Calculated properties

r²SCAN gives monoclinic AcTiO3Cl (C2/m) a hole mass (along b) of 2.6 m_e, a hole mass (at 4° from a) of 7.7 m_e and a hole mass (at 4° from the normal to the ab plane) of 25 m_e.